Simulation summary

Formula & Symmetry & Method & ΔH$_{f}$ [eV per atom] \\
\hline
As$_{2}$Mg$_{4}$N & I4/mmm, No. 139 & r²SCAN & -0.74 \\